| Formula | Symmetry | Functional | Result |
|---|---|---|---|
| Na$_3$Br$_2$Cl | Cmcm | GGA-PBEsol | conventional cell volume 594.1 Å³; number of formula units Z 4 |
| Be$_5$Sc | P6/mmm | r²SCAN | unit cell volume (6 atoms) 62.46 Å³; volume per atom 10.41 Å³ |
| TaK$_2$Br$_4$I$_2$ | I4/mmm | LDA | conventional cell volume (18 atoms) 558.8 Å³; volume per atom 31.04 Å³ |
| BiRb$_2$CsF$_6$ | R3 | PBEsol+D3(BJ) | cell volume (hexagonal axes, 30 atoms) 651.9 Å³ |